Simulation summary

At the r2SCAN+rVV10 level, CsAuPSeS2 (space group C2/m, #12) shows a formation energy relative to the convex hull of 2 meV atom⁻¹, an atomization energy per atom of 3.51 eV atom⁻¹, a crystal density of 5.01 g/cc and a DFT+SOC formation energy of -0.674 eV atom⁻¹.

At the DFT-r2SCAN level, KLuO2 (space group R-3m, #166) shows a formation energy relative to the convex hull of 0.0 meV atom⁻¹, an atomization energy per atom of 5.73 eV atom⁻¹ and a crystal density of 6.72 g/cc.

According to r2SCAN+rVV10, C18H26N6O10 (space group P-1, #2) has a formation energy relative to the convex hull of 198 meV atom⁻¹, an atomization energy per atom of 4.70 eV atom⁻¹ and a crystal density of 1.63 g/cc.

At the DFT-r2SCAN level, GdBiCu2O2Se2 (space group P4mm, #99) shows a formation energy relative to the convex hull of 21 meV atom⁻¹, an atomization energy per atom of 4.54 eV atom⁻¹, a crystal density of 8.35 g/cc and a DFT+SOC formation energy of -1.380 eV atom⁻¹.

According to DFT-r2SCAN, Na6CuCl8 (space group I4/mmm, #139) has a formation energy relative to the convex hull of 21 meV atom⁻¹, an atomization energy per atom of 3.19 eV atom⁻¹ and a crystal density of 2.35 g/cc.

According to DFT-r2SCAN, Na3Ho3HfS8 (space group R-3m) (remark: 4f levels left out) has a formation energy relative to the convex hull of 0.0 meV atom⁻¹, a crystal density of 4.74 g/cc and a DFT+SOC formation energy of -2.077 eV atom⁻¹.

According to r2SCAN+rVV10, ordered Cs1.5K0.5Po (space group P-4m2, #115) has a formation energy relative to the convex hull of 56 meV atom⁻¹, an atomization energy per atom of 2.44 eV atom⁻¹, a crystal density of 4.05 g/cc and a DFT+SOC formation energy of -1.020 eV atom⁻¹.

At the r2SCAN+U level, LiTl2V3F12 (space group R-3m, #166) shows a formation energy relative to the convex hull of 23 meV atom⁻¹, a crystal density of 4.84 g/cc and a DFT+SOC formation energy of -2.909 eV atom⁻¹.

At the r2SCAN+U level, KNiFe(PO4)2 (space group P21/c, #14) shows a formation energy relative to the convex hull of 0.0 meV atom⁻¹ and a crystal density of 3.45 g/cc.

According to r2SCAN+rVV10, Rb3LaPm2S6 (space group C2/m) (remark: 4f levels left out) has a formation energy relative to the convex hull of 1 meV atom⁻¹ and a crystal density of 4.16 g/cc.

At the r2SCAN+U+rVV10 level, KCoI3 (space group P63/mmc, #194) shows a formation energy relative to the convex hull of 71 meV atom⁻¹, a crystal density of 4.42 g/cc and a DFT+SOC formation energy of -0.761 eV atom⁻¹.

At the DFT-r2SCAN level, RbIn(SeO4)2 (space group R-3, #148) shows a formation energy relative to the convex hull of 0.0 meV atom⁻¹, an atomization energy per atom of 3.79 eV atom⁻¹ and a crystal density of 4.20 g/cc.